First-principles data

At the G0W0@r2SCAN, with spin-orbit coupling where it matters, averaged at 300 K, over all directions level, Cs2Pd3PtSe6 in R-3m (start: r²SCAN, carriers: electrons) shows an average electron effective mass me* from G0W0 of 0.73 m₀.